Calculated properties

[TASK] Hf2In5(1 0 0) slab (space group P4/mbm), film thickness 10.2 Å: D(E) averaged from about 0.2 eV below to about 0.2 eV above EF = 0.586 states/eV per atom
[r2SCAN with spin–orbit coupling] AgGeF5 (space group C2/c), holes (remark: The holes are so heavy that they may hop rather than move in bands, which the calculation assumes): S (600 K, doping 1e+18 cm⁻³) = 884 μV/K, S (600 K, doping 1e+19 cm⁻³) = 686 μV/K, S (600 K, doping 1e+20 cm⁻³) = 487 μV/K, S (600 K, doping 1e+21 cm⁻³) = 287 μV/K
[DD-r2SCANH with spin-orbit coupling] SrBi2O6 (space group P-31m), at the r²SCAN equilibrium geometry: calculated direct band gap = 3.87 eV
[r2SCAN+rVV10] Rb3NaU2Te6 (space group C2/m): m(U) = 2.24 μB
[r2SCAN+rVV10] KSnH (space group P21/m): m*_DOS,h = 1.8 m_e, valence-band effective DOS at 300 K = 6.1e+19 cm⁻³, splitting of the top two valence bands = 0.49 eV
[HSE06 with spin–orbit coupling] Ag4HgGe2S7 (space group Cc), holes: S (900 K, doping 1e+18 cm⁻³) = 712 μV/K, S (900 K, doping 1e+19 cm⁻³) = 514 μV/K, S (900 K, doping 1e+20 cm⁻³) = 317 μV/K, S (900 K, doping 1e+21 cm⁻³) = 127 μV/K
[r2SCAN+rVV10] PtTe2 monolayer/NiSi2(110): work of adhesion W_adh for rigid separation = 0.630 J m⁻², out-of-plane spacing between the 2D layer and the electrode = 2.58 Å, WF of the contact = 4.76 eV, vacuum level with the sheet relative to that without it = -0.184 eV
[r2SCAN with spin–orbit coupling] antiperovskite Ni3InN, electrons (remark: The undoped crystal's own electrons and holes change the coefficient by 10 μV/K or more up to 10²¹ per cm³ at 300 K, up to 10²¹ at 600 K and up to 10²¹ at 900 K, and the second set's often at heavier doping and lower temperature too. Those values, of which some even have their sign reversed, hang on the overlap, and on giving electrons and holes the same relaxation time. r2SCAN can close a real gap. HSE06 gives these bands no gap): S (300 K, doping 1e+18 cm⁻³) = 8 μV/K, S (300 K, doping 1e+19 cm⁻³) = 8 μV/K, S (300 K, doping 1e+20 cm⁻³) = 8 μV/K, S (300 K, doping 1e+21 cm⁻³) = 7 μV/K
[BEEF-vdW] Al3VO4Cl4 (space group Fmm2), at the lattice parameters of Sc3VO4Cl4: net magnetic moment μ = 0.17 μB/atom
[r2SCAN+rVV10 with HSE06 band edges] Cs2RbGe2Br7 (space group C2/m), Br vacancy, site 2b at 0 0.5 0 (remark: further charges may be stable): zero-phonon line for hole capture in charge state 0 = 1.04 eV, lattice relaxation energy for hole capture by the 0 charge state = 1.26 eV
[r²SCAN] MgMoNi6 (space group P4/mmm): imaginary part of the dielectric constant due to interband transitions at 0.5 eV = 40, imaginary part of the dielectric constant due to interband transitions at 0.75 eV = 74, imaginary part of the dielectric constant due to interband transitions at 1 eV = 69, imaginary part of the dielectric constant due to interband transitions at 1.25 eV = 50, imaginary part of the dielectric constant due to interband transitions at 1.5 eV = 53, imaginary part of the dielectric constant due to interband transitions at 2 eV = 40
[r2SCAN+U] SrMg14NiO16 (space group P4/mmm): Ni NQCC (absolute value) = 11.5 MHz, highest Ni NQR frequency = 5.76 MHz
[HSE] Al2Si2O7 (space group C2/c), (001) surface, ending in Al over 2 O, from the bulk band edges: surface ionization potential = 7.81 eV
[r2SCAN shifted to the HSE06 gap] Li6AmO6 (space group R-3m): calculated offset of the absorption onset above the band gap = 0.68 eV, direct-transition absorption onset at α = 10 × 10⁴ cm⁻¹ = 3.48 eV, absorption coefficient at 589 nm from direct transitions = 0.00 per μm, ideal solar cell efficiency η (thickness L = 0.5 μm, direct absorption) = 2.8 %
[LAK] CaGaP2O8 (space group C2/m): D(E) averaged from about 0.4 eV below to about 0.4 eV above EF = 0.544 states/eV per atom
[r2SCAN with spin–orbit coupling] C18H24MgN2O10 (space group P-1): spin splitting ΔEVB = 0.00 meV, α (VB spin splitting) = 0.00 eV Å, conduction-band spin splitting = 0.00 meV, linear spin-splitting coefficient of the conduction band = 0.00 eV Å
[r²SCAN] YTiC2 (space group P63/mmc): unscreened free-carrier plasma energy ħω_p = 3.74 eV, minimum unscreened plasma energy over polarizations = 3.35 eV, first (lowest) plasmon energy = 14.08 eV, interband absorption onset energy = 0.77 eV, solar absorptance at zero transmittance = 62 %, visible light transmittance of a 10 nm film = 51 %
[rVV10] C4H10N2O4 (space group P212121), -1% (001) biaxial strain: directional harmonic mean hole mass ⟨1/mh*⟩⁻¹ = 4.723 m_e, ΔE vs. the undeformed cell = 0.237 meV/atom, direction-averaged in-plane stress σip (positive for tension) = -0.476 GPa
[BLYP] MgPb3S3Se (space group R3m), +1.5% (0001) biaxial strain: volume = 27.9 Å³/atom
[r²SCAN] AuCu3–GaN(000-1) interface: γ_int = 1.52 J m⁻²
[GAM] PbSnSSe (space group Pm) (remark: doubtful: it includes the strain energy of another functional's geometry): E_form = -0.33 eV per atom
[r2SCAN with HSE06 band edges] Fr3Lu(PO4)2 (space group P-3m1), Ca on Lu's site, in the growth that favours it most (remark: further charges may be stable): E_form (EF at midgap) = -0.56 eV
[RPA+ on r2SCAN's orbitals] α-quartz silica, diffusion of interstitial Li, q = +1 (remark: this method missed its lab check): migration barrier along [0 0 1] = 0.15 eV
[r2SCAN+rVV10] In2(BF4)F (space group Cm): hull distance = 38 meV/atom, cohesion energy = 4.49 eV per atom, ρ = 4.29 g cm⁻³